a-SnO (atomic ratio Sn:O = 33.3:66.7), O-site C, site-mean value, E_F = 0 eV relative to the VBM, reservoirs graphite and molecular O₂
functional: r2SCAN
remark: the same calculation in HSE06 failed its lab check; a learned potential made the glass; only 1 of 6 sites gave a value
formation energy in charge state +1: 3.99 eV

Y2O2(CN2) (space group P-3m1), holes
functional: HSE06 with spin–orbit coupling
maximum PF/τ at 300 K: 18 ×10¹⁰ W/(m K² s)
maximum PF/τ at 600 K: 37 ×10¹⁰ W/(m K² s)
maximum PF/τ at 900 K: 50 ×10¹⁰ W/(m K² s)

CaCuSi4O10 (space group P4/ncc)
functional: r2SCAN and HSE06
high-frequency dielectric constant: 2.61
ionic dielectric constant: 3.25
refractive index: 1.61
optical birefringence: 0.052
sub-gap reflectivity R: 0.055
α_e: 16.8 Å³ per formula unit
experiment: refractive index = 1.636 (cuprorivaite, at 589 nm)

L12 Fe₃Pt (space group Pm3̄m), +1% biaxial strain parallel to (111)
functional: r2SCAN
lattice constant a: 3.736 Å
volumetric mass density: 11.56 g cm⁻³
nearest-neighbor distance averaged over all atoms: 2.610 Å
minimum distance from Fe to its nearest neighbors: 2.610 Å
maximum first-shell bond length around iron: 2.673 Å
out-of-plane strain normal to (111): -2.608 %
experiment: unstrained Fe3Pt (L1_2 cubic, Pm-3m): a = 3.73 Å